DFT results

AFQMC on cohesion (against r2SCAN) gives Si2N3H [Cmc21] a cohesive energy correction ΔE_coh from AFQMC of 0.07 eV/atom. AFQMC on cohesion (against r2SCAN) gives Ag3Cl2F [I4/mmm] a cohesive energy correction ΔE_coh from AFQMC of 0.03 eV/atom. AFQMC on cohesion (against r2SCAN) predicts that RbSrCl3 [Pm-3m] has a cohesive energy correction ΔE_coh from AFQMC of 0.03 eV/atom. AFQMC on cohesion (against r2SCAN) gives SbSiTe3 [R-3] a cohesive energy correction ΔE_coh from AFQMC of 0.12 eV/atom.